Calculated properties

r²SCAN+U+rVV10 predicts that NiRe2O8·4H2O (space group P-1) has a unit cell volume of 248.4 Å³, a number of atoms in the cell of 23 and a volume per atom of 10.80 Å³.